Calculated properties

formula  symmetry  case  method  remark  result
TcNaCsO₄  I4̄, tetragonal  -  r2SCAN+rVV10 shifted to the HSE06 gap  -  computed absorption edge offset above E_g 0.01 eV; direct optical absorption onset E_onset at 10 μm⁻¹ 5.33 eV; direct optical absorption coefficient α at λ = 589 nm 3.9 per μm; photovoltaic efficiency limit of a 0.5 μm film from direct optical transitions 6.3 %
Ga₂In₂Ag₅  C2/m, monoclinic  -  DFT-r2SCAN  -  Ag 4d projected DOS at the Fermi level (states/eV per Ag atom) 0.048; In 5s projected DOS at the Fermi level (states/eV per In atom) 0.094; In 5p projected DOS at the Fermi level (states/eV per In atom) 0.39; Ga 4s projected DOS at the Fermi level (states/eV per Ga atom) 0.097; Ga 4p projected DOS at the Fermi level (states/eV per Ga atom) 0.40
GaN  -  manganese-nitrogen pair (Mn_Ga–Nᵢ)  DFT-HSE06  -  binding energy E_b (p-type limit, E_F = E_v, isolated defects minus complex) -0.23 eV; binding energy E_b (E_F = E_v + E_g/2, isolated defects minus complex) 1.66 eV; binding energy E_b (n-type limit, E_F = E_c, isolated defects minus complex) 0.67 eV; binding energy E_b (neutral pair from neutral constituents, isolated defects minus complex) 2.05 eV
PuUK₂N₄  P2/m, monoclinic  -  DFT-r2SCAN  -  number of electrons in occupied 6d states per Pu atom 1.7; normalized first moment of the occupied Pu 6d projected density of states about the VBM -2.84 eV; number of electrons in occupied 5f states per Pu atom 5.0; normalized first moment of the occupied Pu 5f projected density of states about the VBM -1.02 eV; number of electrons in occupied 2p states per N atom 3.9; normalized first moment of the occupied N 2p projected density of states about the VBM -2.36 eV
NiFe₄Ti₅  P4/mmm, tetragonal  -  DFT-r2SCAN  -  magnetic moment on the nickel atom 0.35 μB
Ti₂CdO₅  Cmcm, orthorhombic  -  DFT-r2SCAN  -  total magnetic moment per atom 0.00 Bohr magnetons per atom
ZrSrF₆  Cmme, orthorhombic  -  DFT-r2SCAN  has imaginary modes; without LO-TO splitting  highest-frequency Γ mode without LO–TO splitting 572 cm⁻¹
Sr₂LiSiO₄F  P2₁/m, monoclinic  -  DFT-r2SCAN  -  elastic tensor component C44 49.4 GPa; elastic tensor component C55 65.9 GPa; elastic tensor component C66 34.7 GPa; elastic tensor component C15 -13.9 GPa; elastic tensor component C25 -3.4 GPa; elastic tensor component C35 -34.5 GPa
Pd₄TiZr₂Sb₄  I4̄2m, tetragonal  -  r2SCAN with spin–orbit coupling  The undoped crystal's own electrons and holes change the coefficient by 10 μV/K or more up to 10¹⁸ per cm³ at 600 K and up to 10¹⁹ at 900 K, and the second set's often at heavier doping and lower temperature too. Those values hang on the gap, and on giving electrons and holes the same relaxation time. HSE06 gives these bands a gap of 0.79 eV  intrinsic thermopower at 600 K with a scattering rate proportional to the density of states 221 μV/K; intrinsic thermopower at 900 K with a scattering rate proportional to the density of states 150 μV/K
AgCuHPS₄  P1, triclinic  -  DFT-PBEsol  -  bulk elastic modulus 38 GPa
KMgMnBr6  P-31c  -  DFT-r2SCAN  -  magnetic transition temperature (MFA) 87 K; T_CW 87 K; total magnon bandwidth W_mag 17 meV
Al₃Cu₂Hf₃  Cmcm, orthorhombic  -  DFT-r2SCAN  -  Fermi-level density of states g(E_F) in the presence of SOC 0.62 per eV per atom; cohesive energy E_c including the spin-orbit interaction 4.97 eV/atom